fluorite EuF2 by PBEsol+U (remark: on the crystal relaxed again in that) => electronic permittivity 2.50 [measured: electronic permittivity 2.42 (fluorite, 80 K)]
F6 Ru1 Sr1 (space group C2) by DFT-HSE06 => electronic permittivity 2.28, refractive index 1.51, birefringence 0.029, reflectance below the gap 0.041, electronic polarisability 8.90 Å³ per formula unit
KIn(C2O4)2·4H2O (space group I41/a) by r2SCAN and r2SCAN+rVV10 => electronic permittivity 2.43, ionic permittivity 2.88, refractive index 1.56, birefringence 0.002, reflectance below the gap 0.048, electronic polarisability 20.5 Å³ per formula unit
La2Ti2O7 (space group P21) by DFT-r2SCAN => electronic permittivity 5.17